Calculations on layered lithium iron(III) oxide with r²SCAN+U yield a volume of the unit cell (hexagonal axes) of 109.8 Å³ and a number of formula units Z of 3.
With vdW-DF, we obtain for MgCdTe2 (space group P3m1) a unit cell volume of 145.8 Å³ and a number of atoms in the cell of 4.
With DFT-PBE, we obtain for rhombohedral CoAuIn$_4$ (space group No. 166) a cell volume (hexagonal axes) of 401.0 Å³, a number of formula units Z of 3 and a volume per atom of 22.28 Å³.
Calculations on Ti4Co (space group I4/m) with DFT-PBEsol yield a unit-cell volume (Z = 2) of 148.4 Å³ and a volume per atom of 14.84 Å³.